Q: What does GW (G0W0@r²SCAN) give for CoAs2O6 (space group P-31m, no. 162)?
A: The computed band gap is 3.92 eV.

Q: What does r2SCAN give for Cu3GeO5 (space group P2/m, no. 10)?
A: The computed band gap is 0.34 eV.

Q: What does GW (G0W0@r²SCAN) give for TaVF6 (space group R-3m, no. 166)?
A: The computed band gap is 2.98 eV.

Q: What does r2SCAN give for Np2Pt2Tl (space group P4/mbm) (remark: not the ground state)?
A: The computed band gap is 0.00 eV.

As measured, VO2 (monoclinic) has a band gap of 0.7 eV (semiconducting phase below 67 C).
Task: estimate the HSE06 result for paramontroseite vanadium dioxide (space group Pnma, no. 62).
Answer: computed band gap 1.08 eV

When Cs2PdBr6 (Fm-3m) is measured, the band gap is 1.6 eV (vacancy-ordered perovskite, direct).
Task: estimate the HSE06 result for vacancy-ordered double perovskite Cs2PdBr6 (space group Fm-3m).
Answer: computed band gap 1.50 eV

Q: What does DSH give for AgZn2AlTe4 (space group I-42m, no. 121)?
A: The computed band gap is 2.30 eV.

Task: estimate the HSE06 result for a (100) film of Sr2Pd2Bi3 (about 11 Å thick, orientation given in the ordered crystal's axes, with phosphorus in place of the outermost bismuth).
Answer: computed band gap 0.00 eV

Q: What does HSE12s give for Ti2Nb2WRu3 (space group P4mm) (P4mm order with 17% unlike pairs)?
A: The computed band gap is 0.00 eV.

Q: What does r²SCAN+rVV10 give for Ra2MgBr6 (space group P2_1/c, no. 14)?
A: The computed band gap is 4.89 eV.

Q: What does HSE06 give for Ca3Zn (010) (space group Pnma, no. 62) (14.9 Å thick film)?
A: The computed band gap is 0.00 eV.

Task: estimate the rVV10 result for a sheet of MgSnO2 (space group Pmm2, no. 25) (1-layer-thick film).
Answer: computed band gap 2.38 eV

Q: What does BEEF-vdW give for BaSrCu2S2F2 (space group P4mm, no. 99) (under +1.2% shear between [110] and [001])?
A: The computed band gap is 1.68 eV.

Q: What does OFR2 give for Mg2ZnCdTe4 (space group Pm, no. 6) (+1.2% equibiaxial strain in (001))?
A: The computed band gap is 1.71 eV.

Task: estimate the LDA result for RbKBrI (space group P4/mmm) (+1.6% biaxial strain in the (110) plane, other dimensions held).
Answer: computed band gap 3.68 eV

Task: estimate the HSE06 result for Ru2Mn (space group P-3m1, no. 164) (constrained to the Fe2Mn lattice).
Answer: computed band gap 0.00 eV

Task: estimate the r²SCAN+D3(BJ)-ATM result for SrCO3 (strontium carbonate) (space group R3m, no. 160) (+2% uniaxial strain parallel to [1-100]).
Answer: computed band gap 5.17 eV

Q: What does r²SCAN+rVV10 give for SmBrClF (space group R3m) (remark: 4f levels left out)?
A: The computed band gap is 4.46 eV.

Task: estimate the DD-r²SCANH result for Rb2SrOsO6 (space group Fm-3m, no. 225).
Answer: computed band gap 3.01 eV

Task: estimate the HSE06 result for PdInIrO6 (space group P-31c, no. 163).
Answer: computed band gap 0.92 eV

Q: What does HSE06 give for C11H10N4O3S2 (space group P-1, no. 2)?
A: The computed band gap is 3.45 eV.

Q: What does HSE06 give for AuTi3Cl5 (space group Cm)?
A: The computed band gap is 1.05 eV.

Task: estimate the r2SCAN result for antiperovskite Dy3AlC (remark: 4f levels left out).
Answer: computed band gap 0.00 eV

Task: estimate the HSE06 result for AlTlSb2 (space group I-42d, no. 122) (constrained to the AlTlBi2 lattice).
Answer: computed band gap 0.00 eV

Task: estimate the PBEsol result for Fe3Ni5 (space group R-3m, no. 166) (+0.8% equibiaxial strain in (0001)).
Answer: computed band gap 0.00 eV

Q: What does HSE06 give for KY2CuS4 (space group Cmcm)?
A: The computed band gap is 1.94 eV.

Q: What does HSEsol give for Rb2I3O8(IO3) (space group P63)?
A: The computed band gap is 4.25 eV.

Q: What does r2SCAN give for Pb5Hf2Ti3O15 (space group Pmm2, no. 25)?
A: The computed band gap is 2.40 eV.

Q: What does HSE06 give for In2S2Se (space group Imm2, no. 44)?
A: The computed band gap is 1.21 eV.

Q: What does HSE06 give for NiPt5 (space group P-62m, no. 189)?
A: The computed band gap is 0.00 eV.

Task: estimate the HISS result for BeSnGe2P4 (space group I-4, no. 82).
Answer: computed band gap 0.00 eV

In experiments on SiC (P63mc), the band gap is 3.3 eV (2H).
Task: estimate the evGW0@r²SCAN result for 2H-silicon carbide (space group P6_3mc, no. 186).
Answer: computed band gap 3.28 eV